compound  space group  theory  unit cell volume (hexagonal axes) [Å³]  number of formula units Z
Sn3Si7  R3m  PET-OMAD-S (machine-learned potential)  719.1  3